DFT results

Q: What does r²SCAN give for CaMg2RuH8 (P-3m1)?
A: The hole mass (in the ab plane) is 0.76 m_e.

Q: What does r2SCAN+rVV10 give for K2Na2CeS4 (C2/m, no. 12)?
A: The hole mass (along b) is 2.3 m_e, the hole mass (at 5° from the normal to the ab plane) is 2.5 m_e and the hole mass (at 5° from a) is 24 m_e.

Q: What does r2SCAN+U give for neltnerite (CaMn6SiO12)?
A: The hole mass (in the ab plane) is 3.4 m_e and the hole mass (along c) is 2.5 m_e.

Task: estimate the r²SCAN result for TlY(SO4)2 (P-3m1, no. 164).
Answer: hole mass (in the ab plane) 5.1 m_e and hole mass (along c) 8.7 m_e

Q: What does r2SCAN+rVV10 give for Sr2BiBr (R-3m, no. 166)?
A: The hole mass (in the ab plane) is 1.1 m_e and the hole mass (along c) is 2.1 m_e.

Task: estimate the r2SCAN+rVV10 result for Na3Y3NpTe8 (R-3m, no. 166).
Answer: hole mass (in the ab plane) 0.55 m_e and hole mass (along c) 3.3 m_e

Q: What does r2SCAN+rVV10 give for C10H6N2O2 (P-1, no. 2)?
A: The hole mass (at 17° from [11−1]) is 0.98 m_e, the hole mass (at 24° from [1−11]) is 4.5 m_e and the hole mass (at 19° from [1−1−1]) is 5.8 m_e.

Q: What does r²SCAN give for Rb2BeSiO4 (Fddd, no. 70)?
A: The hole mass (along a) is 1.8 m_e and the hole mass (along b) is 8.9 m_e.

Q: What does r²SCAN give for Ba2SrWN4 (Pmn21)?
A: The hole mass (along b) is 0.92 m_e, the hole mass (along a) is 1.6 m_e and the hole mass (along c) is 2.0 m_e.

Q: What does r²SCAN give for La2SF4 (P4_2/mnm, no. 136)?
A: The hole mass (in the ab plane) is 9.9 m_e and the hole mass (along c) is 1.7 m_e.

Q: What does r²SCAN give for Na2Pt(SeO3)2 (C2/m, no. 12)?
A: The hole mass (along b) is 2.5 m_e.

Task: estimate the r2SCAN+rVV10 result for Cs2TlLaO4 (I-4, no. 82).
Answer: hole mass (in the ab plane) 2.1 m_e and hole mass (along c) 26 m_e

Task: estimate the r²SCAN result for NaAlB14 (Imma, no. 74).
Answer: hole mass (along b) 0.59 m_e, hole mass (along a) 0.94 m_e and hole mass (along c) 1.2 m_e

Q: What does r²SCAN give for Sc2Cr4Ga3N3 (C2/c)?
A: The hole mass (at 25° from [101]) is 0.73 m_e, the hole mass (along b) is 0.75 m_e and the hole mass (at 2° from [10−1]) is 1.4 m_e.

Task: estimate the r2SCAN+rVV10 result for C7H7NO5U (P-1).
Answer: hole mass (at 23° from [01−1]) 2.3 m_e, hole mass (at 10° from [10−1]) 3.4 m_e and hole mass (at 29° from the normal to the bc plane) 13 m_e

Q: What does r2SCAN+rVV10 give for C20H19Br (Pc, no. 7)?
A: The hole mass (at 14° from the normal to the ab plane) is 10 m_e, the hole mass (along b) is 21 m_e and the hole mass (at 14° from a) is 35 m_e.

Task: estimate the r2SCAN+rVV10 result for CsPrTiS4 (P21/m).
Answer: hole mass (along b) 0.55 m_e, hole mass (at 2° from a) 2.7 m_e and hole mass (at 2° from the normal to the ab plane) 11 m_e

Task: estimate the r²SCAN result for MgCdZn2S4 (I-42m).
Answer: hole mass (in the ab plane) 0.98 m_e and hole mass (along c) 1.1 m_e

Q: What does r²SCAN give for MgZn2Se3 (Cc, no. 9)?
A: The hole mass (at 4° from the normal to the ab plane) is 0.71 m_e, the hole mass (along b) is 0.93 m_e and the hole mass (at 4° from a) is 0.95 m_e.

Task: estimate the r²SCAN result for SrZnB2O5 (C2).
Answer: hole mass (along b) 2.1 m_e, hole mass (at 5° from [10−1]) 2.9 m_e and hole mass (at 22° from [101]) 22 m_e

Q: What does r2SCAN+rVV10 give for CsAg2Br2Cl (Cmcm, no. 63)?
A: The hole mass (along b) is 3.8 m_e, the hole mass (along a) is 3.9 m_e and the hole mass (along c) is 6.9 m_e.

Q: What does r2SCAN+rVV10 give for K4OI2 (I4/mmm, no. 139)?
A: The hole mass (in the ab plane) is 1.4 m_e.

Q: What does r2SCAN+rVV10 give for CsTlTiSe3 (C2/m, no. 12)?
A: The hole mass (along b) is 1.4 m_e, the hole mass (at 7° from the normal to the ab plane) is 3.7 m_e and the hole mass (at 7° from a) is 14 m_e.

Task: estimate the r²SCAN result for olivine-type Mg2SnS4.
Answer: hole mass (along b) 1.5 m_e, hole mass (along a) 1.5 m_e and hole mass (along c) 2.6 m_e

Q: What does r²SCAN give for beta-NaFeO2-type cadmium germanium nitride?
A: The hole mass (along c) is 0.82 m_e, the hole mass (along a) is 1.9 m_e and the hole mass (along b) is 3.8 m_e.

Task: estimate the r2SCAN+U+rVV10 result for Li2MnBr6 (P-31m).
Answer: hole mass (in the ab plane) 4.2 m_e and hole mass (along c) 0.92 m_e

Task: estimate the r2SCAN+U+rVV10 result for RbVBrCl4 (C2/m, no. 12).
Answer: hole mass (at 2° from c) 9.5 m_e and hole mass (along b) 11 m_e

Task: estimate the r²SCAN result for Li2TiOS2 (P2_1/c, no. 14).
Answer: hole mass (at 4° from the normal to the ab plane) 1.4 m_e, hole mass (at 4° from a) 2.9 m_e and hole mass (along b) 3.0 m_e

Q: What does r2SCAN+U give for MgTaV2O6 (P1, no. 1)?
A: The hole mass (at 3° from c) is 4.3 m_e and the hole mass (at 7° from the normal to the bc plane) is 26 m_e.

Task: estimate the r2SCAN+rVV10 result for BaYAuTe2S (Cmcm, no. 63).
Answer: hole mass (along a) 0.20 m_e, hole mass (along b) 0.54 m_e and hole mass (along c) 1.4 m_e

Q: What does r²SCAN give for LiPm2IrO6 (P2_1/c, no. 14)?
A: The hole mass (at 17° from a) is 4.9 m_e and the hole mass (at 17° from the normal to the ab plane) is 17 m_e.

Q: What does r2SCAN+rVV10 give for PoCl (C2/m, no. 12)?
A: The hole mass (at 7° from the normal to the ab plane) is 0.48 m_e, the hole mass (along b) is 2.8 m_e and the hole mass (at 7° from a) is 8.0 m_e.